Calculated properties

[RPBE+D3] zinc-blende aluminium phosphide: volume of the conventional unit cell (Z = 4) = 164.4 Å³, volume per atom = 20.56 Å³
[r2SCAN] CaO6 (Fddd): volume of the conventional unit cell = 665.3 Å³, number of atoms in the cell = 56
[LDA] B3As2Sb (P3m1): volume of the conventional unit cell = 87.75 Å³, number of atoms in the cell = 6
[r2SCAN] V2AgS4 (Imm2): volume of the conventional unit cell (Z = 2) = 269.9 Å³